lacunar spinel GaV4Se8 (F-43m) by DFT-r2SCAN -> elastic constant (C11) 115 GPa, elastic constant (C12) 45.2 GPa, elastic constant (C44) 48.5 GPa
C3H4N6O (P21/c, #14) by r2SCAN+rVV10 -> elastic constant (C46) 0.2 GPa
InSnF5 (Immm, #71) by DFT-r2SCAN -> elastic constant (C44) 2.2 GPa, elastic constant (C55) 5.8 GPa, elastic constant (C66) 21.6 GPa
CaAl4Te7 (Pmn21) by r2SCAN+rVV10 -> elastic constant (C11) 39.4 GPa, elastic constant (C12) 12.4 GPa, elastic constant (C13) 7.1 GPa, elastic constant (C22) 44.8 GPa, elastic constant (C23) 2.2 GPa, elastic constant (C33) 43.6 GPa
Ba2RuH6 (Fm-3m) by DFT-r2SCAN -> elastic constant (C11) 84.6 GPa, elastic constant (C12) 24.5 GPa, elastic constant (C44) 18.6 GPa
CaMgAg (Pnma, #62) by DFT-r2SCAN -> elastic constant (C11) 61.8 GPa, elastic constant (C12) 36.3 GPa, elastic constant (C13) 25.4 GPa, elastic constant (C22) 53.7 GPa, elastic constant (C23) 39.3 GPa, elastic constant (C33) 60.1 GPa
YNi2Sn2 (C2/m, #12) by DFT-r2SCAN -> elastic constant (C46) 2.7 GPa
C13H13AgN4O3S (P-1, #2) by r2SCAN+rVV10 -> elastic constant (C45) -1.0 GPa, elastic constant (C46) 3.4 GPa, elastic constant (C56) 0.8 GPa
Cu2Ag3 (P4/nmm, #129) by DFT-r2SCAN -> elastic constant (C11) 149 GPa, elastic constant (C12) 92.3 GPa, elastic constant (C13) 112 GPa, elastic constant (C33) 133 GPa, elastic constant (C44) 55.8 GPa, elastic constant (C66) 41.4 GPa
Mg2IrAg2 (I4/mmm, #139) by DFT-r2SCAN -> elastic constant (C11) 149 GPa, elastic constant (C12) 86.6 GPa, elastic constant (C13) 81.5 GPa, elastic constant (C33) 114 GPa, elastic constant (C44) 65.7 GPa, elastic constant (C66) 70.8 GPa
Mn3Co2RhAs3 (Amm2, #38) by DFT-r2SCAN -> elastic constant (C11) 197 GPa, elastic constant (C12) 70.7 GPa, elastic constant (C13) 74.1 GPa, elastic constant (C22) 187 GPa, elastic constant (C23) 81.1 GPa, elastic constant (C33) 214 GPa
RaMnP2O7 (P-1, #2) by r2SCAN+U -> elastic constant (C44) 27.5 GPa, elastic constant (C55) 23.9 GPa, elastic constant (C66) 22.4 GPa, elastic constant (C14) -2.3 GPa, elastic constant (C15) 0.6 GPa, elastic constant (C16) 8.0 GPa
Ag2HgSiTeS3 (Cm) by r2SCAN+rVV10 -> elastic constant (C44) 21.8 GPa, elastic constant (C55) 16.3 GPa, elastic constant (C66) 9.2 GPa, elastic constant (C15) 0.5 GPa, elastic constant (C25) 1.6 GPa, elastic constant (C35) 0.8 GPa
C8H7BaNO5 (P-1) by r2SCAN+rVV10 -> elastic constant (C24) -5.6 GPa, elastic constant (C25) 5.9 GPa, elastic constant (C26) -13.4 GPa, elastic constant (C34) 2.5 GPa, elastic constant (C35) 18.4 GPa, elastic constant (C36) -3.7 GPa
EuCu2 (Imma, #74) by DFT-r2SCAN -> elastic constant (C44) 28.7 GPa, elastic constant (C55) 36.6 GPa, elastic constant (C66) 22.2 GPa
V3Fe5 (Cmmm, #65) by DFT-r2SCAN -> elastic constant (C11) 256 GPa, elastic constant (C12) 85.4 GPa, elastic constant (C13) 86.5 GPa, elastic constant (C22) 274 GPa, elastic constant (C23) 65.2 GPa, elastic constant (C33) 279 GPa
C8H18Cl2N2O2Zn (P-1, #2) by r2SCAN+rVV10 -> elastic constant (C44) 9.9 GPa, elastic constant (C55) 5.4 GPa, elastic constant (C66) 4.5 GPa, elastic constant (C14) -3.4 GPa, elastic constant (C15) 1.2 GPa, elastic constant (C16) -2.0 GPa
CsMoO2(NO3)3 (C2, #5) by DFT-r2SCAN -> elastic constant (C44) 4.3 GPa, elastic constant (C55) 5.8 GPa, elastic constant (C66) 7.3 GPa, elastic constant (C15) -3.1 GPa, elastic constant (C25) 0.1 GPa, elastic constant (C35) -1.3 GPa
CsRbSnS3 (C2/m, #12) by r2SCAN+rVV10 -> elastic constant (C11) 32.8 GPa, elastic constant (C12) 5.6 GPa, elastic constant (C13) 15.6 GPa, elastic constant (C22) 39.1 GPa, elastic constant (C23) 6.4 GPa, elastic constant (C33) 39.3 GPa
Sr2Pt2Sn (C2/c, #15) by DFT-r2SCAN -> elastic constant (C46) 1.0 GPa
Na2OsO5 (Cc) by DFT-r2SCAN -> elastic constant (C46) 3.2 GPa
NdNi2Al3 (P6/mmm, #191) by DFT-r2SCAN -> elastic constant (C11) 198 GPa, elastic constant (C12) 67.9 GPa, elastic constant (C13) 73.8 GPa, elastic constant (C33) 232 GPa, elastic constant (C44) 80.6 GPa
C9H10Br2O (P-1, #2) by r2SCAN+rVV10 -> elastic constant (C44) 6.1 GPa, elastic constant (C55) 4.8 GPa, elastic constant (C66) 5.6 GPa, elastic constant (C14) -1.1 GPa, elastic constant (C15) -0.6 GPa, elastic constant (C16) 0.3 GPa
DyMoC2 (Pnma, #62) by DFT-r2SCAN -> elastic constant (C44) 121 GPa, elastic constant (C55) 135 GPa, elastic constant (C66) 123 GPa